r2SCAN gives CrNa3O4 [I-42m] a calculated density of 2.64 g/cm3 and a cohesive energy per atom of 4.23 eV atom⁻¹.

optB86b-vdW gives cubic cesium tin iodide a calculated density of 4.50 g/cm3 and an energy relative to the most stable decomposition products of 31 meV atom⁻¹.

PBE predicts that AlAs2AuPt10 [Pmmm] has a calculated density of 16.86 g/cm3, an average nearest-neighbor distance ⟨dNN⟩ of 2.591 Å, a length of lattice vector a of 3.981 Å, a lattice parameter b of 7.281 Å, a lattice parameter c of 7.899 Å and an average distance between As and its 8 nearest neighbours of 2.549 Å.

r2SCAN+rVV10 predicts that Cu2NaNbS4 [Ama2] has a calculated density of 3.41 g/cm3, an energy relative to the most stable decomposition products of 34 meV atom⁻¹ and a cohesive energy per atom of 4.42 eV atom⁻¹.

r2SCAN gives Bi2FeLiS5 [C2/m] a calculated density of 5.48 g/cm3, an energy relative to the most stable decomposition products of 73 meV atom⁻¹ and a cohesive energy per atom of 3.43 eV atom⁻¹.

PBE gives MgZnSn [F-43m] a calculated density of 5.13 g/cm3, an energy relative to the most stable decomposition products of 16 meV atom⁻¹, a cohesive energy per atom of 2.03 eV atom⁻¹ and a density of states at the Fermi level of 0.24 per eV per atom.

r2SCAN gives GaCr3S6 [Imm2] a calculated density of 3.74 g/cm3, an energy relative to the most stable decomposition products of -8 meV atom⁻¹ and a cohesive energy per atom of 4.11 eV atom⁻¹.

r2SCAN gives Ba2BiKO [Cmcm] a calculated density of 5.52 g/cm3, an energy relative to the most stable decomposition products of -1 meV atom⁻¹ and a cohesive energy per atom of 3.68 eV atom⁻¹.

r2SCAN predicts that Ir4Rh5Ti [P4/mmm] has a calculated density of 15.79 g/cm3, an energy relative to the most stable decomposition products of 12 meV atom⁻¹, a cohesive energy per atom of 6.35 eV atom⁻¹ and a density of states at the Fermi level of 0.98 per eV per atom.

r2SCAN predicts that Ca2Cu2NaSi2 [Immm] has a calculated density of 2.98 g/cm3, a cohesive energy per atom of 3.31 eV atom⁻¹ and a density of states at the Fermi level of 0.446 per eV per atom.

r2SCAN+U gives CsNiAuF6 [I-4m2] a calculated density of 5.11 g/cm3.

r2SCAN+U gives CO3V [R-3c] a calculated density of 3.76 g/cm3.

r2SCAN gives Cs2NaS4Ta [P21/m] a calculated density of 3.75 g/cm3, an energy relative to the most stable decomposition products of -15 meV atom⁻¹ and a cohesive energy per atom of 4.27 eV atom⁻¹.

r2SCAN gives O6RbTeV [P1] a calculated density of 4.71 g/cm3, an energy relative to the most stable decomposition products of 52 meV atom⁻¹, a cohesive energy per atom of 4.58 eV atom⁻¹ and a density of states at the Fermi level of 0.13 per eV per atom.

r2SCAN predicts that FeHf3Sn3Zr2 [P63/mcm] has a calculated density of 10.05 g/cm3, an energy relative to the most stable decomposition products of 46 meV atom⁻¹, a cohesive energy per atom of 5.43 eV atom⁻¹ and a density of states at the Fermi level of 0.59 per eV per atom.

r2SCAN+U predicts that F4FeV [Cmmm] has a calculated density of 4.10 g/cm3 and an energy relative to the most stable decomposition products of 4 meV atom⁻¹.

r2SCAN+rVV10 predicts that stannite-type Cu2HgSe4Sn has a calculated density of 6.51 g/cm3, an energy relative to the most stable decomposition products of 6 meV atom⁻¹ and a cohesive energy per atom of 3.23 eV atom⁻¹. When it is measured, the density is 6.45 g/cm³ (tetragonal, experimental density).

r2SCAN+D4 predicts that Cl2LiTe [R-3m] has a calculated density of 3.43 g/cm3.

r2SCAN+rVV10 predicts that cesium metaphosphate (CsPO3) [P21/c] has a calculated density of 3.68 g/cm3 and a cohesive energy per atom of 5.05 eV atom⁻¹.

PBEsol predicts that AlBeCo2 [Fm-3m] has a calculated density of 6.41 g/cm3 and a density of states at the Fermi level of 0.50 per eV per atom.

PBE gives AsMn2Nb [Fm-3m] a calculated density of 8.88 g/cm3, an energy relative to the most stable decomposition products of 264 meV atom⁻¹, a cohesive energy per atom of 4.53 eV atom⁻¹ and a density of states at the Fermi level of 0.15 per eV per atom.

r2SCAN predicts that SbSi5Ti2V [Pmmn] has a calculated density of 5.07 g/cm3, an energy relative to the most stable decomposition products of 53 meV atom⁻¹, a cohesive energy per atom of 4.90 eV atom⁻¹ and a density of states at the Fermi level of 0.23 per eV per atom.

r2SCAN gives AgCuRbS2 [I-4m2] a calculated density of 4.77 g/cm3, an energy relative to the most stable decomposition products of 104 meV atom⁻¹, a cohesive energy per atom of 3.22 eV atom⁻¹ and a density of states at the Fermi level of 0.69 per eV per atom.

rev-vdW-DF2 predicts that Br2Cl2GaI [P2/c] has a calculated density of 3.51 g/cm3 and an energy relative to the most stable decomposition products of 64 meV atom⁻¹.